DFT results

Formula & Space group & System & Method & Remark & Result \\
\hline
La2Zn3 & Cmcm & - & r²SCAN & - & average net Bader charge per La atom 1.16 e; average net Bader charge per Zn atom -0.78 e \\
Ir3RuO8 & Immm & +2% uniaxial strain along [100] & PBEsol+DMFT & - & largest local d moment surviving at long times in the paramagnet 0.307 μ_B; instantaneous d-shell moment (maximum over sites) 1.435 μ_B; mass enhancement factor 1.126 \\
ordered LiIn$_{0.5}$Ga$_{0.5}$Te$_{2}$ & I$\bar{4}$ & - & GGA-PBEsol & - & lowest zone-center optical phonon frequency (negative if imaginary) 40.48 1/cm; average ε$_{∞}$ 7.461; long-wavelength index of refraction (isotropic average) 2.732; n$_{e}$ − n$_{o}$ 0.109 \\
Nb$_{3}$Co$_{8}$Pt & P3m1 & - & r²SCAN & - & g(E$_{F}$) 0.95 per eV per atom \\
Cs$_{2}$ZrF$_{6}$ & P$\bar{3}$m1 & point defect Al$_{\mathrm{Zr}}$ & r2SCAN with HSE06 band edges & further charges may be stable & luminescence band width at 300 K for capture of an electron by the defect with charge 0 0.99 eV \\
Hg$_{2}$ReO$_{5}$ & P$\bar{1}$ & - & r2SCAN+rVV10 & - & nearest-neighbour Re–O distance 1.72 angstrom; nearest-neighbour Hg–O distance 2.03 angstrom \\
C12H24B2F8GdNa5O21 & R32 & - & r2SCAN+rVV10 shifted to the HSE06 gap & - & direct absorption edge (α = 1 μm⁻¹) 7.13 eV; theoretical absorption onset relative to the band gap 0.14 eV; direct absorption edge (α = 10 μm⁻¹) 7.81 eV; absorption coefficient at 589 nm from direct transitions 0.00 per μm; ideal solar conversion efficiency of a 0.5 micron thick PV cell without phonon-assisted absorption 0.0 % \\
AgCuF$_{4}$ & C2/c & - & r²SCAN & - & ratio of bulk to shear moduli (K/G) 3.15; P-wave velocity V$_{P}$ 3.99 km/s; transverse sound velocity 1.88 km/s; average acoustic velocity 2.12 km/s; characteristic Debye temperature Θ 271 K; minimum lattice contribution to the thermal conductivity 0.80 W/(m K) \\
BSb & P4$_{2}$/mnm & applied [110]–[001] shear of +1.2% & HSE & - & theoretical band gap E$_{g}$ 1.13 eV \\
ZrCoPdAl & F$\bar{4}$3m & - & r²SCAN & - & zirconium 4d occupation number per atom 3.1; occupied Zr 4d band center relative to the Fermi level -2.78 eV; cobalt 3d occupation number per atom 7.8; occupied Co 3d band center relative to the Fermi level -2.44 eV; palladium 4d occupation number per atom 9.2; occupied Pd 4d band center relative to the Fermi level -4.18 eV \\
Sc$_{3}$Fe$_{8}$Zn & R3m & - & r²SCAN & - & average net Bader charge per Sc atom 1.46 e; average net Bader charge per Fe atom -0.53 e; average net Bader charge per Zn atom -0.16 e \\
ZnSbO3F & Cm & - & r2SCAN+rVV10 & - & volume per atom 11.3 Å3/atom \\
anatase TiO2 & I41/amd & holes & r2SCAN+SOC & - & largest ratio of power factor to scattering time at 300 K 21 ×10¹⁰ W/(m K² s); largest ratio of power factor to scattering time at 600 K 56 ×10¹⁰ W/(m K² s); largest ratio of power factor to scattering time at 900 K 81 ×10¹⁰ W/(m K² s) \\
Li2WO3(TeO3) & P21/c & - & PBE0 & - & theoretical band gap E$_{g}$ 5.69 eV \\
InGa4AsSb4 & R3m & (11-20) surface, 4.3 Å film & GGA-PBEsol & - & conduction band minimum below the vacuum level 3.87 eV \\
PaUAs4 & P4mm & - & r²SCAN & - & Pa 6d PDOS at E$_{F}$ (states/eV/Pa atom) 0.22; Pa 5f PDOS at E$_{F}$ (states/eV/Pa atom) 0.95; U 6d PDOS at E$_{F}$ (states/eV/U atom) 0.085; U 5f PDOS at E$_{F}$ (states/eV/U atom) 0.85; As 4s PDOS at E$_{F}$ (states/eV/As atom) 0.011; As 4p PDOS at E$_{F}$ (states/eV/As atom) 0.15 \\
V$_{2}$WAl & P4/mmm & - & r²SCAN & - & volume per atom 14.6 Å3/atom \\
GdCrO$_{4}$ & I4$_{1}$22 & - & r2SCAN+U & - & energy above the convex hull 0.0 meV/atom; density 5.56 g/cc \\
C$_{10}$H$_{10}$Br$_{2}$N$_{2}$O$_{3}$ & P$\bar{1}$ & - & r2SCAN+rVV10 & - & enthalpy of formation -0.24 eV per atom \\
Ni$_{9}$AlB$_{8}$ & Cmcm & - & r²SCAN & - & plasma frequency 1.98 eV; rms electron group velocity at E$_{F}$ 1.58 ×10⁵ m/s; ρ$_{0}$ × λ 21.5 ×10⁻¹⁶ Ω m²; minimum plasma frequency 1.85 eV; maximum plasma frequency 2.05 eV; product of resistivity and electron mean free path along the most favourable axis 20.3 ×10⁻¹⁶ Ω m² \\
FeTi3S6 & P-31c & (11-20) surface & r²SCAN & - & specific surface energy 0.51 J/m^2 \\
2H-YCuO2 & P63/mmc & - & r²SCAN & - & V$_{zz}$ at the Y nucleus 11.8 ×10²¹ V/m²; asymmetry parameter of the electric field gradient at Y 0.00; V$_{zz}$ at the Cu nucleus -9.05 ×10²¹ V/m²; asymmetry parameter of the electric field gradient at Cu 0.00; Cu quadrupolar coupling magnitude 48.2 MHz; Cu NQR frequency ν$_{NQR}$ (highest line) 24.1 MHz \\
EuMgSi & Pnma & - & r²SCAN & - & plasma frequency 1.19 eV; rms electron group velocity at E$_{F}$ 1.78 ×10⁵ m/s; ρ$_{0}$ × λ 67.1 ×10⁻¹⁶ Ω m²; minimum plasma frequency 1.05 eV; maximum plasma frequency 1.41 eV; product of resistivity and electron mean free path along the most favourable axis 47.7 ×10⁻¹⁶ Ω m² \\
Y$_{4}$Pt$_{3}$Ag & R$\bar{3}$m & - & r²SCAN & - & DOS(E$_{F}$) (with SOC) 0.58 per eV per atom \\